Computed values

With PBEsol, we obtain for Zr₂SnBaO₆ (Amm2) (remark: doubtful) a hole mass (harmonic mean over directions) of 2.835 m_e. With PBE, we obtain for LiErSn (P63mc) a density of 7.13 g/cm³, an energy above competing phases of -62 meV/atom and a states at Fermi level of 0.23 per eV per atom.